{"compound": "Mg4Zn2S3Se3", "space_group": "P3m1", "method": "MACE-MPA-0 (machine-learned potential)", "frequency of the lowest Γ-point optical mode (negative values denote imaginary frequencies) [cm⁻¹]": 32.33}
{"compound": "KYFeCl6", "space_group": "P312", "method": "PBEsol", "maximum spin magnetic moment on a single atom [μ_B]": 3.482}
{"compound": "B2 O9 P2 Rb2", "space_group": "P-1", "method": "r2SCAN", "EFG V_zz (Rb) [×10²¹ V/m²]": 4.96, "electric field gradient asymmetry η at the rubidium nucleus": 0.27, "size of the Rb NMR quadrupolar coupling C_Q [MHz]": 16.0, "highest Rb NQR frequency [MHz]": 8.10, "EFG V_zz (B) [×10²¹ V/m²]": -0.66, "electric field gradient asymmetry η at the boron nucleus": 0.19}
{"compound": "BaAg2O4", "space_group": "I41/a", "system": "at 300 K", "method": "r2SCAN", "cubic-to-harmonic force ratio in percent at classical thermal displacements": 16, "four-phonon percentage of the total scattering rate of heat-carrying phonons": 4, "percentage of κ_lat carried by phonon coherences": 3}
{"compound": "Ag1 Cd1 Cu1 S4 Si1", "space_group": "I-4", "system": "(1 0 3) face, terminated by Ag over S, from the bulk band edges", "method": "HSE06", "E_vac − E_CBM [eV]": 3.95}
{"compound": "Na1 S4 Si1 Y1", "space_group": "P21/m", "method": "r2SCAN", "ΔH_f [eV/atom]": -1.55}
{"compound": "Cl5 Na1 U1", "space_group": "C2/c", "method": "r²SCAN+U", "maximum spin moment within an atomic sphere [μ_B]": 1.87, "splitting between spin-up and spin-down bands averaged over the top 1 eV of filled states [eV]": 0.006, "splitting between spin-up and spin-down bands averaged over the bottom 1 eV of empty states [eV]": 0.007, "altermagnetic stabilisation energy, min E_other − min E_AM [meV per magnetic atom]": 0.0}
{"compound": "P41212 TeO2(100) on P2/c ScTaO4(010)", "method": "r²SCAN+rVV10", "work of interfacial separation [J m-2]": 0.564, "minimum atom–atom distance between film and substrate [Å]": 2.13, "dipole-induced potential shift at the interface [eV]": -0.428}
{"compound": "Ca2 Mo1 O6 Ti1", "space_group": "P-1", "method": "r²SCAN+U", "vib. free energy (50 K) [meV atom⁻¹]": 64, "vib. free energy (100 K) [meV atom⁻¹]": 63, "vib. free energy (200 K) [meV atom⁻¹]": 55, "vib. free energy (298 K) [meV atom⁻¹]": 39, "vib. free energy (600 K) [meV atom⁻¹]": -46, "vib. free energy (1000 K) [meV atom⁻¹]": -214}
{"compound": "Cs3AgSn2Cl9", "space_group": "P-3m1", "method": "r²SCAN+rVV10", "interband ε_2 at 0.5 eV": 0.19, "interband ε_2 at 0.75 eV": 0.70, "interband ε_2 at 1 eV": 2.1, "interband ε_2 at 1.25 eV": 1.6, "interband ε_2 at 1.5 eV": 0.66, "interband ε_2 at 2 eV": 2.3}
{"compound": "Cu1 La2 Ni2", "space_group": "P4/mbm", "method": "r2SCAN", "average Bader charge of La [e]": 1.24, "average Bader charge of Ni [e]": -0.89, "average Bader charge of Cu [e]": -0.69}
{"compound": "Cl6 Cu1 Fr2 Mn1", "space_group": "I4/mmm", "method": "r²SCAN + spin-orbit coupling", "spin magnetisation [T]": 0.18}
{"compound": "ordered LaPt2Ga1.5Al0.5", "space_group": "P-4m2", "method": "r2SCAN", "remark": "elastically unstable", "stiffness matrix element C11 [GPa]": 135, "stiffness matrix element C12 [GPa]": 98.9, "stiffness matrix element C13 [GPa]": 123, "stiffness matrix element C33 [GPa]": 163, "stiffness matrix element C44 [GPa]": 46.3, "stiffness matrix element C66 [GPa]": -25.9}
{"compound": "Ni2 P2 U1", "space_group": "I4/mmm", "system": "(1 0 0) face, thickness t = 5.6 Å", "method": "LDA", "remark": "doubtful", "spin polarisation near the Fermi level [%]": 54.02}
{"compound": "GaAl4BP6", "space_group": "Cm", "method": "PBEsol", "frequency of the lowest Γ-point optical mode (negative values denote imaginary frequencies) [cm⁻¹]": 81.93}
{"compound": "B2 Ca3 O6", "space_group": "Pnnm", "method": "r2SCAN", "electron Fröhlich parameter α_e": 2.48, "binding energy of the electron polaron [meV]": 173, "electron polaron effective mass [m₀]": 0.94, "effective longitudinal optical phonon frequency [meV]": 67}
{"compound": "MgMn2O4", "space_group": "P1", "method": "r²SCAN+U", "E_above_hull [meV atom⁻¹]": 20, "mass per unit volume [g/cc]": 4.38}
{"compound": "C2 Ce2 W1", "space_group": "P42/mnm", "system": "(1 0 1) face, terminated by half a layer of Ce over C and, on the other side, terminated by half a layer of Ce over W", "method": "r2SCAN", "averaged surface energy E_surf [J m-2]": 1.73, "mean surface stress (f_xx + f_yy)/2 (tension positive) [N/m]": 1.0}
{"compound": "Hf1 Nb2 O6", "space_group": "C2/c", "method": "MACE-MPA-0 (machine-learned potential)", "remark": "without LO-TO splitting", "highest Γ-point phonon frequency [cm⁻¹]": 748}
{"compound": "Ti3Nb", "space_group": "Fm-3m", "method": "PBEsol", "volume per atom [Å^3/atom]": 16.7}
{"compound": "Bi2 Cu1 S4", "space_group": "Pnma", "method": "r²SCAN+rVV10", "mean Bader atomic volume of bismuth [Å³]": 22.1, "mean Bader atomic volume of copper [Å³]": 17.5, "mean Bader atomic volume of sulfur [Å³]": 28.2}
{"compound": "Ir1 Mg1 Pt2", "space_group": "Cmmm", "method": "r2SCAN", "average imaginary part of the interband relative permittivity (800–2500 nm)": 36}
{"compound": "CuPt-ordered Ga0.5Al0.5As", "method": "r2SCAN", "remark": "signs depend on the cell's orientation", "ionic contribution to the clamped EO tensor element r22 [pm/V]": -0.70, "ionic contribution to the clamped EO tensor element r33 [pm/V]": 0.89, "ionic contribution to the clamped EO tensor element r13 [pm/V]": -0.33, "ionic contribution to the clamped EO tensor element r51 [pm/V]": -0.44}
{"compound": "BaHgSe2", "space_group": "Pmc21", "method": "vdW-DF-cx", "ΔH_f [eV/atom]": -1.18}